Computed values

r2SCAN predicts that C14H14O3P2S in P-1 has a r2SCAN gap without the coupling of 3.45 eV.

r2SCAN gives InNaO6Te2 in Pbca a r2SCAN gap without the coupling of 3.55 eV.

r2SCAN predicts that AuO in P2_1/c has a r2SCAN gap without the coupling of 0.30 eV.

r2SCAN predicts that Ca5GeSb2 in Pnma has a r2SCAN gap without the coupling of 0.54 eV.